Simulation summary

Al2InAuBa [I4mm] | r2SCAN meta-GGA | Drude plasma frequency 5.03 eV | RMS Fermi velocity 7.94 ×10⁵ m/s | ρλ 15.7 ×10⁻¹⁶ Ω m² | lowest plasma frequency ωp 4.27 eV | largest principal plasma frequency 5.37 eV | ρλ along the most favorable axis 13.5 ×10⁻¹⁶ Ω m²
Sn3Te3Se [P21/m] | r2SCAN+rVV10 | Drude plasma frequency 2.79 eV | RMS Fermi velocity 5.00 ×10⁵ m/s | ρλ 32.9 ×10⁻¹⁶ Ω m² | lowest plasma frequency ωp 2.55 eV | largest principal plasma frequency 3.00 eV | ρλ along the most favorable axis 28.5 ×10⁻¹⁶ Ω m²
Al2Pd5ScY2 [P4/mbm] | r2SCAN meta-GGA | Drude plasma frequency 4.40 eV | RMS Fermi velocity 4.78 ×10⁵ m/s | ρλ 13.1 ×10⁻¹⁶ Ω m² | lowest plasma frequency ωp 3.82 eV | largest principal plasma frequency 5.38 eV | ρλ along the most favorable axis 9.14 ×10⁻¹⁶ Ω m²
Zn5Mg [Cmmm] | r2SCAN meta-GGA | Drude plasma frequency 9.13 eV | RMS Fermi velocity 13.5 ×10⁵ m/s | ρλ 8.24 ×10⁻¹⁶ Ω m² | lowest plasma frequency ωp 8.44 eV | largest principal plasma frequency 9.58 eV | ρλ along the most favorable axis 7.53 ×10⁻¹⁶ Ω m²